Simulation summary

* CrPd3Au (C2/c): DFT (r2SCAN) logarithmic volume derivative of the magnetic moment 0.54
* Ca3CoGa3Ge2 (P-62m): DFT (r2SCAN) logarithmic volume derivative of the magnetic moment 1.59, bulk modulus 59.5 GPa
* BaMoO3 (P4/mmm): r2SCAN+U logarithmic volume derivative of the magnetic moment 0.81, bulk modulus 175 GPa
* YZr3Co8 (R3m): DFT (r2SCAN) logarithmic volume derivative of the magnetic moment 1.71, bulk modulus 150 GPa